Computed values

formula	symmetry	theory	density of states at the Fermi energy [per eV per atom]
As3In3La10	#189	r²SCAN	0.75
Hf3N2Zr5	#72	r²SCAN	0.83
Au2Ba5Ga2	#64	r²SCAN	0.80
Ca3IrZn2	#62	r²SCAN	0.56